Calculated properties

ScPd6Ge2 [P-62m, no. 189] by hybrid DFT (HSE06) -> volume of the conventional unit cell (9 atoms) 138.7 Å³
CsSnVSe4 [P2_1, no. 4] by r²SCAN+rVV10 -> unit-cell volume (Z = 2) 446.5 Å³
Ba2CaAl3Si3 [R32] by DFT (r2SCAN) -> conventional cell volume (hexagonal axes, Z = 3) 711.2 Å³, volume per atom 26.34 Å³
BaSrCuZn [R3m, no. 160] by DFT (LDA) -> cell volume V (hexagonal axes) 373.9 Å³, number of formula units Z 3